First-principles data

Hf2N2O [C2/m] | HSE06 | cell volume V (Z = 4): 270.8 Å³
LaScPd2BiSb [P-4m2] | r2SCAN | volume of the conventional unit cell (Z = 1): 147.6 Å³ | volume per atom: 24.60 Å³
PaPtCd [No. 189] | r2SCAN | cell volume: 193.7 Å³ | number of formula units Z: 3
Mg₃InN [No. 221] | HSE06 | cell volume V (Z = 1): 83.03 Å³